crystal  space group  theory  result
Sb2STe2  C2/m, No. 12  PBE+D3(BJ)  unit cell volume (Z = 4) 585.9 Å³
Ga4TeSeS2  Cm  r2SCAN meta-GGA  unit cell volume 388.7 Å³; number of formula units Z 2; volume per atom 24.30 Å³
SnGe7  Pmm2, No. 25  r2SCAN meta-GGA  unit cell volume (8 atoms) 194.2 Å³; volume per atom 24.28 Å³
AuPtSr2  P4/mmm, No. 123  PET-OMat-S (machine-learned potential)  unit cell volume (Z = 1) 107.3 Å³
Be2HfMg3B26  P-1, No. 2  r²SCAN+rVV10  unit cell volume (Z = 1) 262.7 Å³
ScPd2Al3  P6/mmm  HSE06 hybrid DFT  unit cell volume 99.70 Å³; number of formula units Z 1
Sn  Pm-3m  DFT (PBE)  unit cell volume 29.51 Å³; number of atoms in the cell 1
In2Zn3Mg3N2S6  Pca21, No. 29  r2SCAN meta-GGA  unit cell volume 1243 Å³; number of formula units Z 4
MnFe2Sb2P6O24  R-3, No. 148  r²SCAN+U  unit cell volume (hexagonal axes) 1322 Å³; number of formula units Z 3; volume per atom 12.59 Å³
PdCoPt6Si8  Pm, No. 6  r2SCAN meta-GGA  unit cell volume 233.0 Å³; number of formula units Z 1
ZrCl3  Immm, No. 71  r²SCAN+rVV10  unit cell volume (Z = 2) 194.2 Å³
Pb15TaTe24  P1  r²SCANh  unit cell volume (40 atoms) 1450 Å³; volume per atom 36.26 Å³
K2Au2I3Cl3  Fmm2  SevenNet-0 (machine-learned potential)  unit cell volume 1483 Å³; number of formula units Z 4; volume per atom 37.08 Å³
Fr2BeOsC6N6  Fm-3m, No. 225  r²SCAN+rVV10  unit cell volume 1056 Å³; number of formula units Z 4
CdHgTe2  P-4m2, No. 115  PET-OMat-S (machine-learned potential)  unit cell volume 146.8 Å³; number of atoms in the cell 4
SnInAgTe4  I-4, No. 82  r²SCAN+SOC  unit cell volume 493.8 Å³; number of atoms in the cell 14